{"formula": "AgScHfS4", "sg": "Imma", "xc": "r2SCAN", "ΔE_hull [meV per atom]": 0.0, "cohesion energy [eV/atom]": 5.20, "ρ [g/cm³]": 4.98, "formation energy with SOC [eV/atom]": -1.620}
{"formula": "non-crystalline Ta0.76Si0.24O2.38", "xc": "r²SCAN+rVV10", "remark": "a learned potential made the glass", "mass density [g/cm³]": 6.19}